Task: estimate the r²SCAN+rVV10, harmonic result for rhombohedral Ti<sub>2</sub>HfB<sub>6</sub> (R-3m) (element: Hf).
Answer: ratio of the lowest phonon gap's upper edge to its lower (1 if there is no gap) by r2SCAN 1.19, zero-point energy by r2SCAN 98.3 meV per atom, vibrational entropy at 298 K by r2SCAN 98.1 J/(mol K), mean frequency of Hf's vibrations by r2SCAN 184 cm⁻¹, mean force constant of Hf by r2SCAN 404 N/m and root-mean-square displacement of Hf along one axis at 0 K by r2SCAN 0.0236 Å

Q: What does DFT (r2SCAN) give for tetragonal Ru<sub>2</sub>YCaSi<sub>2</sub> (P4mm)?
A: The energy above hull is 23 meV/atom, the cohesive energy is 5.47 eV/atom, the states at Fermi level is 0.53 per eV per atom, the unenhanced Sommerfeld coefficient is 7.44 mJ/(mol K²) and the density is 5.49 g/cm³.

Task: estimate the r²SCAN+rVV10 result for orthorhombic PaGdTe<sub>4</sub> (Imm2).
Answer: energy above hull 0.0 meV/atom, cohesive energy 4.79 eV/atom, states at Fermi level 0.22 per eV per atom, unenhanced Sommerfeld coefficient 3.06 mJ/(mol K²), density 8.18 g/cm³ and formation energy with spin-orbit coupling -1.265 eV/atom

In the lab, Co (P63/mmc) shows a Sommerfeld coefficient of 4.73 mJ/(mol K²) (low-temperature specific heat).
Q: What does PBEsol+DMFT give for Co (P6/mmm)?
A: The electronic heat capacity coefficient γ is 22.85 mJ/(mol K²).

Task: estimate the PET-OMAD-S (machine-learned potential) result for TiV3C4 (Pm-3m).
Answer: mean linear thermal expansion coefficient at 300 K 7.183 10⁻⁶/K, mean Grüneisen parameter at 300 K 1.844, heat capacity at constant pressure at 300 K 141.44 J/(mol K) and entropy at 298.15 K 117.44 J/(mol K)

Task: estimate the PET-OMAD-S (machine-learned potential) result for BaCaTe2 (R-3m).
Answer: entropy at 298.15 K 182.44 J/(mol K)

Q: What does first-order quasi-harmonic phonons in HSE06 (with r²SCAN's k-mesh correction) give for hexagonal NbYN<sub>2</sub> (P6<sub>3</sub>/mmc)?
A: The mean linear thermal expansion at 300 K by HSE06 is 5.3 10⁻⁶/K, the mean linear thermal expansion from 300 to 1000 K by HSE06 is 6.4 10⁻⁶/K, the mean Grüneisen parameter at 300 K by HSE06 is 1.55, the thermal pressure coefficient at 300 K by HSE06 is 3.97 MPa/K, the Reuss bulk modulus at 300 K by HSE06 is 248.6 GPa and the heat capacity at constant pressure at 300 K by HSE06 is 74.8 J/(mol K).

Q: What does DFT (r2SCAN) give for tetragonal Al<sub>3</sub>ZnTi<sub>12</sub> (P4/mmm)?
A: The energy above hull is 23 meV/atom, the cohesive energy is 4.51 eV/atom, the states at Fermi level is 0.91 per eV per atom, the unenhanced Sommerfeld coefficient is 34.1 mJ/(mol K²) and the density is 4.54 g/cm³.

Task: estimate the PBEsol+DMFT result for GdCoGe3 (Pmn21).
Answer: electronic heat capacity coefficient γ 2.695 mJ/(mol K²)

Q: What does DFT (r2SCAN) give for Sn3PS4F3 (R3)?
A: The isochoric heat capacity (50 K) is 89 J/(mol K), the isochoric heat capacity (100 K) is 157 J/(mol K), the isochoric heat capacity (200 K) is 220 J/(mol K), the isochoric heat capacity (298 K) is 244 J/(mol K), the isochoric heat capacity (600 K) is 266 J/(mol K) and the isochoric heat capacity (1000 K) is 272 J/(mol K).

Q: What does DFT (r2SCAN) give for Hf2Rh3Ga (P-3m1)?
A: The energy above hull is 66 meV/atom, the cohesive energy is 6.22 eV/atom, the states at Fermi level is 0.81 per eV per atom, the unenhanced Sommerfeld coefficient is 11.52 mJ/(mol K²), the density is 12.67 g/cm³ and the formation energy with spin-orbit coupling is -0.907 eV/atom.

Q: What does DFT (r2SCAN) give for amorphous Zr<sub>62</sub>Si<sub>26</sub>Ti<sub>12</sub> (remark: a learned potential made the glass)?
A: The vibrational entropy at 300 K is 3.86 k_B per atom and the zero-point energy is 34.4 meV/atom.

Q: What does DFT (r2SCAN) give for orthorhombic SnAlSc (Cmcm)?
A: The energy above hull is 103 meV/atom, the cohesive energy is 4.05 eV/atom, the states at Fermi level is 0.38 per eV per atom, the unenhanced Sommerfeld coefficient is 2.67 mJ/(mol K²), the density is 4.98 g/cm³ and the formation energy with spin-orbit coupling is -0.425 eV/atom.

Measurements on VC (Fm-3m) find a linear thermal expansion coefficient of 7.2 10⁻⁶/K (290 to 463 K), a heat capacity of 33.35 J/(mol K) (B1, 298 K) and a standard entropy of 27.6 J/(mol K) (298 K).
Q: What does DFT (r2SCAN) give for rock-salt VC (Fm-3m)?
A: The mean linear thermal expansion coefficient at 300 K is 6.695 10⁻⁶/K, the mean Grüneisen parameter at 300 K is 1.961, the heat capacity at constant pressure at 300 K is 35.84 J/(mol K) and the entropy at 298.15 K is 28.82 J/(mol K).

Q: What does DFT (r2SCAN) give for orthorhombic Rh<sub>6</sub>NiCr<sub>5</sub> (Immm)?
A: The cohesive energy is 4.69 eV/atom, the states at Fermi level is 0.78 per eV per atom, the unenhanced Sommerfeld coefficient is 22.1 mJ/(mol K²) and the density is 9.74 g/cm³.

Q: What does DFT (r2SCAN) give for PdSn alloyed with Fe at 6 of 12 Pd positions (remark: it fails the test of stability)?
A: The volume change on forming from the elements is -9.21 %, the heat of formation is -0.1470 eV/atom and the energy above competing phases is 0.1677 eV/atom.

Task: estimate the DFT (r2SCAN) result for cubic GaRhRuSc (F-43m).
Answer: energy above hull 25 meV/atom, cohesive energy 5.41 eV/atom, states at Fermi level 0.61 per eV per atom, unenhanced Sommerfeld coefficient 5.80 mJ/(mol K²) and density 8.94 g/cm³

Task: estimate the DFT (r2SCAN) result for hexagonal Cu<sub>4</sub>NiCa (P-6m2).
Answer: energy above hull 0.0 meV/atom, cohesive energy 3.83 eV/atom, states at Fermi level 0.34 per eV per atom, unenhanced Sommerfeld coefficient 4.74 mJ/(mol K²) and density 6.81 g/cm³

Q: What does r²SCAN+rVV10 give for hexagonal ordered InSe<sub>0.75</sub>S<sub>0.25</sub> (P6<sub>3</sub>mc)?
A: The isochoric heat capacity (50 K) is 19.8 J/(mol K), the isochoric heat capacity (100 K) is 34.8 J/(mol K), the isochoric heat capacity (200 K) is 44.8 J/(mol K), the isochoric heat capacity (298 K) is 47.4 J/(mol K), the isochoric heat capacity (600 K) is 49.2 J/(mol K) and the isochoric heat capacity (1000 K) is 49.6 J/(mol K).

Q: What does PBEsol+DMFT give for monoclinic AlGa<sub>2</sub>Co<sub>6</sub> (C2/m)?
A: The electronic heat capacity coefficient γ is 162.99 mJ/(mol K²).

Task: estimate the r²SCAN+rVV10 result for orthorhombic PtBa<sub>3</sub>Se<sub>2</sub> (Immm).
Answer: isochoric heat capacity (50 K) 90.0 J/(mol K), isochoric heat capacity (100 K) 129.6 J/(mol K), isochoric heat capacity (200 K) 144.0 J/(mol K), isochoric heat capacity (298 K) 147.0 J/(mol K), isochoric heat capacity (600 K) 148.8 J/(mol K) and isochoric heat capacity (1000 K) 149.4 J/(mol K)

Q: What does PET-OMAD-S (machine-learned potential) give for tetragonal CuRh (P4/nmm)?
A: The lowest optical phonon at the zone centre (negative if imaginary) is 130.3 cm⁻¹, the mean linear thermal expansion coefficient at 300 K is 9.294 10⁻⁶/K, the mean Grüneisen parameter at 300 K is 1.894, the heat capacity at constant pressure at 300 K is 47.64 J/(mol K) and the entropy at 298.15 K is 61.84 J/(mol K).

Task: estimate the DFT (r2SCAN) result for TlCu6S4 (I4/mmm).
Answer: energy above hull 23 meV/atom, cohesive energy 3.65 eV/atom, states at Fermi level 0.40 per eV per atom, unenhanced Sommerfeld coefficient 10.4 mJ/(mol K²), density 6.46 g/cm³ and formation energy with spin-orbit coupling -0.247 eV/atom

Task: estimate the PBEsol+DMFT result for cubic AuFe<sub>4</sub>Ta (F-43m).
Answer: electronic heat capacity coefficient γ 110.52 mJ/(mol K²)

Q: What does PET-MAD, harmonic, at constant volume, on a structure that the potential relaxed and DFT didn't give for monoclinic Ir<sub>4</sub>Ge<sub>3</sub> (P2<sub>1</sub>/m)?
A: The harmonic heat capacity at 298 K by a learned potential is 166.6 J/(mol K).

Task: estimate the DFT (r2SCAN) result for trigonal Rh<sub>3</sub>Mg<sub>2</sub>Y (P-3m1).
Answer: energy above hull 8 meV/atom, cohesive energy 4.60 eV/atom, states at Fermi level 0.48 per eV per atom, unenhanced Sommerfeld coefficient 6.78 mJ/(mol K²) and density 7.48 g/cm³

Task: estimate the DFT (r2SCAN) result for MgNi3B2 (P6422).
Answer: energy above hull 0.0 meV/atom, cohesive energy 5.07 eV/atom, states at Fermi level 0.21 per eV per atom, unenhanced Sommerfeld coefficient 2.94 mJ/(mol K²) and density 6.26 g/cm³

In the lab, HfB2 (P6/mmm) shows a Sommerfeld coefficient of 0.999 mJ/(mol K²).
Task: estimate the PBEsol + SOC result for AlB2-type HfB2 (P6/mmm).
Answer: electron phonon coupling lambda 0.12, three lowest branches share of lambda 51 %, superconducting temperature 0.00 K, superconducting temperature anisotropic 0.00 K, Sommerfeld coefficient with phonon enhancement 0.70 mJ/(K² mol of formula units) and states of both spins at Fermi level 0.09 per eV per atom

Q: What does DFT (r2SCAN) give for orthorhombic In<sub>4</sub>MgSr (Immm)?
A: The energy above hull is 35 meV/atom, the cohesive energy is 2.53 eV/atom, the states at Fermi level is 0.36 per eV per atom, the unenhanced Sommerfeld coefficient is 5.10 mJ/(mol K²) and the density is 5.71 g/cm³.

Task: estimate the r²SCAN+U result for Li2CuRhO4 (P2/m).
Answer: energy above hull 26 meV/atom, states at Fermi level 0.32 per eV per atom, unenhanced Sommerfeld coefficient 5.92 mJ/(mol K²) and density 5.46 g/cm³

Task: estimate the PBEsol+DMFT result for MgRh4Al3 (Cmmm).
Answer: electronic heat capacity coefficient γ 3.400 mJ/(mol K²)

Task: estimate the DFT (PBEsol) result for monoclinic ordered Al<sub>0.25</sub>Ga<sub>0.75</sub>N (Cm).
Answer: mean linear thermal expansion coefficient at 300 K 3.492 10⁻⁶/K, mean Grüneisen parameter at 300 K 0.787, heat capacity at constant pressure at 300 K 34.44 J/(mol K) and entropy at 298.15 K 30.00 J/(mol K)